Computed values

Compound; Symmetry; Theory; Calculated absorption onset relative to the band gap [eV]; Optical absorption edge at 10 μm⁻¹ (direct transitions only) [eV]; Direct optical absorption coefficient α at λ = 589 nm [per μm]; Photovoltaic efficiency limit of a 0.5 μm film from direct optical transitions [%]
CaN8Na4U3; No. 166; r²SCAN shifted to the HSE06 gap with spin–orbit coupling; 0.06; 3.05; 0.00; 16.1
InSSb; No. 8; r²SCAN+rVV10 shifted to the HSE06 gap; 0.36; 2.15; 8.3; 23.7
In2S5Zn2; No. 186; r²SCAN+rVV10 shifted to the HSE06 gap; 0.08; 2.30; 5.6; 22.3
CuFeMnO4; No. 91; r²SCAN+U shifted to the HSE06 gap; 0.04; 1.04; 35; 23.2
Mo2O8Ta; No. 8; r²SCAN+U shifted to the HSE06 gap; 0.23; 2.38; 0.90; 17.5
CdO2Zn; No. 31; r²SCAN shifted to the HSE06 gap; 0.01; 1.96; 11; 31.9
chromium dinitride (CrN2); No. 194; r²SCAN shifted to the HSE06 gap; 0.00; 1.08; 36; 23.9
HInSnSr; No. 156; r²SCAN+rVV10 shifted to the HSE06 gap; 0.48; 1.83; 26; 16.7